Simulation summary

SrInSnBi (space group Pmmm) / r²SCAN+rVV10 / unit cell volume: 117.2 Å³ / number of formula units Z: 1
NaCl-type GaP / r2SCAN meta-GGA / cell volume: 134.0 Å³ / number of formula units Z: 4 / volume per atom: 16.74 Å³
cubic Cu (space group #225) / PET-OMat-S (machine-learned potential) / unit cell volume: 47.13 Å³ / number of atoms in the cell: 4 / volume per atom: 11.78 Å³
tetragonal AuAgMg2 (space group #123) / MACE-MPA-0 (machine-learned potential) / unit cell volume: 72.68 Å³ / number of atoms in the cell: 4
orthorhombic CSi7 (space group #25) / SevenNet-l3i5 (machine-learned potential) / unit cell volume (8 atoms): 141.6 Å³ / volume per atom: 17.70 Å³
orthorhombic In2Al5GaAs8 (space group #44) / PET-OMat-S (machine-learned potential) / unit cell volume: 799.7 Å³ / number of formula units Z: 2
rhombohedral ZrSi6C5Ge2 (space group #160) / PET-OMAD-S (machine-learned potential) / unit cell volume (hexagonal axes): 575.7 Å³ / number of formula units Z: 3 / volume per atom: 13.71 Å³
orthorhombic Zn2PtO4 (space group #65) / DFT-LDA / unit cell volume (Z = 2): 154.7 Å³
orthorhombic Zr2CoNi3Ge3 (space group #38) / PET-OMat-S (machine-learned potential) / unit cell volume (18 atoms): 260.0 Å³ / volume per atom: 14.44 Å³
rhombohedral Zn3Ge5Re4O6N10 (space group #160) / r2SCAN meta-GGA / cell volume V (hexagonal axes, Z = 3): 884.5 Å³
triclinic Mg3ZnCd6S2Te8 (space group #1) / r2SCAN meta-GGA / cell volume V: 634.2 Å³ / number of formula units Z: 1 / volume per atom: 31.71 Å³
hexagonal CdGaBiSe (space group #187) / r²SCAN+D4 / unit cell volume: 117.7 Å³ / number of atoms in the cell: 4 / volume per atom: 29.43 Å³
β-HgS / r²SCAN+rVV10 / conventional cell volume: 204.8 Å³ / number of formula units Z: 4
orthorhombic CoCuGa2 (space group #31) / PET-OMat-S (machine-learned potential) / volume of the unit cell: 105.1 Å³ / number of formula units Z: 2
rhombohedral SnGeBi2Te5 (space group #160) / DFT-LDA / unit cell volume (hexagonal axes): 848.4 Å³ / number of formula units Z: 3 / volume per atom: 31.42 Å³
orthorhombic BaO3 (space group #41) / SevenNet-0+D3(BJ) (machine-learned potential) / volume of the unit cell (Z = 4): 272.6 Å³